{"formula": "LaNpO2Cl2", "sg": "#99", "xc": "DFT (r2SCAN)", "E_hull [meV/atom]": 33, "cohesion energy [eV/atom]": 6.07, "ρ_calc [g cm⁻³]": 6.96, "DFT+SOC formation energy [eV/atom]": -3.264}
{"formula": "RbTlSe3", "sg": "Cmc21", "xc": "r²SCAN+rVV10", "E_hull [meV/atom]": 39, "cohesion energy [eV/atom]": 2.87, "ρ_calc [g cm⁻³]": 5.65, "DFT+SOC formation energy [eV/atom]": -0.585}
{"formula": "K2LiGeBr5", "sg": "#36", "xc": "r²SCAN+rVV10", "E_hull [meV/atom]": 20, "cohesion energy [eV/atom]": 3.12, "ρ_calc [g cm⁻³]": 3.50}
{"formula": "RbMgSn", "sg": "#12", "xc": "DFT (r2SCAN)", "E_hull [meV/atom]": 29, "cohesion energy [eV/atom]": 2.16, "ρ_calc [g cm⁻³]": 3.52, "DFT+SOC formation energy [eV/atom]": -0.256}